Simulation summary

Crystal & Symmetry & Theory & Result \\
\hline
SnHfGeSiO$_8$ & P$\bar{1}$ & MACE-MPA-0 (machine-learned potential) & volume of the conventional unit cell (12 atoms) 127.8 Å³ \\
alpha-ThC$_2$ & C2/c & r²SCANh & volume of the unit cell 187.6 Å³; number of formula units Z 4 \\
C$_{20}$H$_{22}$F$_4$I$_2$N$_4$O$_2$ & P$\bar{1}$ & r²SCAN+rVV10 & unit cell volume 542.7 Å³; number of atoms in the cell 54 \\
HgTe & P6$_3$/mmc & DFT (LDA) & cell volume 130.3 Å³; number of atoms in the cell 4 \\
Zn$_4$Ti$_3$Zr & P4mm & DFT (r2SCAN) & unit-cell volume 129.9 Å³; number of atoms in the cell 8; volume per atom 16.23 Å³ \\
Zr$_3$HfSTe$_7$ & P3m1 & rev-vdW-DF2 & cell volume 346.4 Å³; number of formula units Z 1 \\
PtB & P6$_3$/mmc & rev-vdW-DF2 & volume of the conventional unit cell (Z = 2) 44.46 Å³ \\
AlScSi & I4$_1$md & DFT (PBEsol) & unit cell volume (12 atoms) 216.4 Å³ \\
K3BaHTe2 & I4mm & DFT (r2SCAN) & unit-cell volume 486.1 Å³; number of formula units Z 2; volume per atom 34.72 Å³ \\
Sr$_4$Ba & R$\bar{3}$m & PET-OMAD-S (machine-learned potential) & conventional cell volume (hexagonal axes) 797.7 Å³; number of formula units Z 3 \\
NbTaMg$_4$N$_6$ & Cm & PET-OMAD-S (machine-learned potential) & cell volume V (24 atoms) 315.4 Å³ \\
GeBi$_2$Te$_4$ & I$\bar{4}$m2 & GAM & cell volume V 522.1 Å³; number of formula units Z 2; volume per atom 37.29 Å³ \\